We ran r²SCAN+rVV10 on VCuO2F2 (#63) and found that its conventional cell volume (24 atoms) is 255.4 Å³.
When Cd2SeS (#115) is calculated with PBEsol+D3(BJ), the conventional cell volume is 102.0 Å³ and the number of formula units Z is 1.
When cadmium mercury zinc telluride (CdHg2ZnTe4) (#115) is calculated with DFT (PBEsol), the conventional cell volume is 262.1 Å³, the number of formula units Z is 1 and the volume per atom is 32.76 Å³.
When scandium manganese carbide (ScMnC2) (#38) is calculated with r2SCAN meta-GGA, the conventional cell volume is 88.48 Å³ and the number of formula units Z is 2.